Computed values

LiBaLuTeO$_{6}$ [F-43m] by PBE => unit cell volume 502.3 Å³, number of atoms in the cell 40
VFeCu [Cmcm] by r²SCAN => unit-cell volume (Z = 4) 148.1 Å³, volume per atom 12.34 Å³